Computed values

DFT-PBEsol predicts that monoclinic Cu₃AlGa₂O₆ (space group C2/m, no. 12) has a volume of the unit cell of 253.6 Å³ and a number of atoms in the cell of 24.